DFT results

Compound & Space group & Theory & Remark & Result \\
\hline
PbTeY$_2$ & I4$_1$/amd & Boltzmann equation in r2SCAN+rVV10 & without scattering by electrons; metallic, and in good metals electrons carry most of the heat; the lattice part leaves out scattering by electrons, so may be too high & lattice thermal conductivity anisotropy ratio κ$_{max}$/κ$_{min}$ at 300 K (BTE, r2SCAN) 1.98; minimum over directions of the lattice thermal conductivity κ$_l$ at 300 K from r2SCAN Boltzmann transport 9.45 W/mK; direction-averaged lattice thermal conductivity κ$_L$ at 300 K from dispersion-corrected r2SCAN 15.6 W/mK \\
K2MnS2 & Ibam & Boltzmann equation in r2SCAN+rVV10 & without scattering by spins & lattice thermal conductivity anisotropy ratio κ$_{max}$/κ$_{min}$ at 300 K (BTE, r2SCAN) 2.44; minimum over directions of the lattice thermal conductivity κ$_l$ at 300 K from r2SCAN Boltzmann transport 1.17 W/mK; direction-averaged lattice thermal conductivity κ$_L$ at 300 K from dispersion-corrected r2SCAN 1.95 W/mK \\
CaO$_3$Sr$_2$ & Fddd & Boltzmann equation in r2SCAN & - & lattice thermal conductivity anisotropy ratio κ$_{max}$/κ$_{min}$ at 300 K (BTE, r2SCAN) 1.17; minimum over directions of the lattice thermal conductivity κ$_l$ at 300 K from r2SCAN Boltzmann transport 5.69 W/mK; average frequency-normalised phonon broadening at 300 K at the r2SCAN level 2.8 %; average lattice thermal conductivity at 300 K from the Boltzmann transport equation with r2SCAN 6.22 W/mK \\
ordered CdSe$_{0.8}$S$_{0.2}$ & P3m1 & Boltzmann equation in r2SCAN+rVV10 & - & lattice thermal conductivity anisotropy ratio κ$_{max}$/κ$_{min}$ at 300 K (BTE, r2SCAN) 1.25; minimum over directions of the lattice thermal conductivity κ$_l$ at 300 K from r2SCAN Boltzmann transport 3.84 W/mK; mean fractional phonon linewidth at T = 300 K from r²SCAN Boltzmann transport calculations 2.37 %; average lattice thermal conductivity at 300 K from the Boltzmann transport equation with r2SCAN 4.47 W/mK \\
europium thioaluminate & Cccm & Boltzmann equation in r2SCAN & without scattering by spins & lattice thermal conductivity anisotropy ratio κ$_{max}$/κ$_{min}$ at 300 K (BTE, r2SCAN) 3.84; minimum over directions of the lattice thermal conductivity κ$_l$ at 300 K from r2SCAN Boltzmann transport 2.07 W/mK; isotropic average of the lattice thermal conductivity at 300 K at the r2SCAN level 4.05 W/mK \\
Mg5SeS4 & I4/mmm & Boltzmann equation in r2SCAN & - & lattice thermal conductivity anisotropy ratio κ$_{max}$/κ$_{min}$ at 300 K (BTE, r2SCAN) 1.46; minimum over directions of the lattice thermal conductivity κ$_l$ at 300 K from r2SCAN Boltzmann transport 5.80 W/mK; average frequency-normalised phonon broadening at 300 K at the r2SCAN level 2.1 %; average lattice thermal conductivity at 300 K from the Boltzmann transport equation with r2SCAN 7.59 W/mK \\
ordered Ga$_{0.125}$Al$_{0.875}$N & Cm & Boltzmann equation in r2SCAN & - & lattice thermal conductivity anisotropy ratio κ$_{max}$/κ$_{min}$ at 300 K (BTE, r2SCAN) 1.18; minimum over directions of the lattice thermal conductivity κ$_l$ at 300 K from r2SCAN Boltzmann transport 124.74 W/mK; mean fractional phonon linewidth at T = 300 K from r²SCAN Boltzmann transport calculations 0.20 %; isotropic average of the lattice thermal conductivity at 300 K at the r2SCAN level 139.08 W/mK \\